DFT results

The (211) surface of V2MoSi [P42/mmc] was studied in r²SCAN, where its γ_surf equals 2.8 J m⁻².
Within r2SCAN+rVV10, the (10-3) surface of K2TeI6 [P21/c] is found to have a γ_surf of 0.2 J m⁻².
ordered Mg0.25Zn0.75S(110) surface [P-43m, cubic] was studied in r²SCAN, where its γ_surf equals 0.6 J m⁻².
The (111) surface of Pt2Al3Si [Pn-3m] was studied in GGA-PBEsol, where its γ_surf equals 1.3 J m⁻².
Within r²SCAN, AlGe2Si2As(01-18) surface [P3m1, trigonal] (remark: may be polar) is found to have a γ_surf of 1.2 J m⁻².
The (20-21) surface of hexagonal BaZrSe3 [P63/mmc] was studied in r2SCAN+rVV10, where its γ_surf equals 0.5 J m⁻².
Within r²SCAN, Fe8Co3Cu(201) surface [P4/mmm, tetragonal] is found to have a γ_surf of 2.6 J m⁻².
The (001) surface of Cd2CuP2O8 [P-1] (6.5 Å film) was studied in GGA-PBEsol, where its γ_surf equals 0.3 J m⁻².
Within HSE, the (001) surface of CsHg2GaTe4 [I222] (4.7 Å film) is found to have a γ_surf of 0.1 J m⁻².
Within r2SCAN+SOC, Sr3RhN3(0001) surface [P6_3/m, hexagonal] (7.9 Å thin film) is found to have a γ_surf of 0.8 J m⁻².
Within r²SCAN, the (10-12) surface of Ba2SrO3 [P-3m1] (ending in Ba2SrO3 over Ba2SrO3) is found to have a γ_surf of 0.4 J m⁻².
Within r²SCAN, CdSnAsP(010) surface [I2_12_12_1, orthorhombic] is found to have a γ_surf of 0.7 J m⁻².
The (10-10) surface of TiIrZn [P-3m1] was studied in r²SCAN, where its γ_surf equals 1.8 J m⁻².
Within r²SCAN, Sc3TiO6(14-50) surface [R-3, rhombohedral] (remark: may be polar) is found to have a γ_surf of 1.5 J m⁻².
Within r²SCAN, Ti2Ni3Zn(20-23) surface [P6_3/mmc, hexagonal] is found to have a γ_surf of 2.1 J m⁻².
AlGeTe3(0001) surface [R-3, rhombohedral] was studied in r2SCAN+D4, where its γ_surf equals 0.1 J m⁻².
Ba4Sr3LaPt2(010) surface [C2, monoclinic] was studied in r²SCAN, where its γ_surf equals 0.3 J m⁻².
Within r²SCAN, ordered NiGe0.125Si0.875(001) surface [P-1, triclinic] (ISPIN = 1) is found to have a γ_surf of 1.9 J m⁻².
ordered Cd0.2Zn0.8Te(010) surface [Cm, monoclinic] (4.3 Å thin film) was studied in GGA-PBEsol, where its γ_surf equals 0.3 J m⁻².
tetragonal perovskite strontium tin oxide(001) surface was studied in r²SCAN, where its γ_surf equals 1.3 J m⁻².
Cu2CdIn2Se5(401) surface [C222_1, orthorhombic] was studied in r²SCAN, where its γ_surf equals 0.4 J m⁻².
Mg3PN(110) surface [Pm-3m, cubic] was studied in r²SCAN, where its γ_surf equals 1.2 J m⁻².
Ru2Si(210) surface [Pnma, orthorhombic] (outermost layer Ru, subsurface Si, Ru and Ru) was studied in r²SCAN, where its γ_surf equals 2.3 J m⁻².
Within GGA-PBEsol, the (100) surface of Ca7Mg(O2)8 [P1] is found to have a γ_surf of 0.5 J m⁻².